Calculations on NbGa3 [I4/mmm] with DFT-LDA yield a conventional cell volume of 120.7 Å³, a number of atoms in the cell of 8 and a volume per atom of 15.09 Å³.
Calculations on BaSr2Ca3 [P4/mmm] with r²SCAN yield a conventional cell volume of 306.9 Å³ and a number of formula units Z of 1.
Calculations on NbIrPb [F-43m] with rSCAN yield a conventional cell volume of 247.9 Å³ and a number of formula units Z of 4.
With GGA-PBEsol, we obtain for V2Ir3Ga [P4/mmm] a conventional cell volume of 81.38 Å³, a number of atoms in the cell of 6 and a volume per atom of 13.56 Å³.